Crystal, Space group, Functional, Result
Pb3Si5, I-42m, LDA, cell volume (16 atoms) 424.0 Å³
CaPdAl, Pbcm, r²SCAN, cell volume 249.8 Å³; number of formula units Z 4; volume per atom 20.82 Å³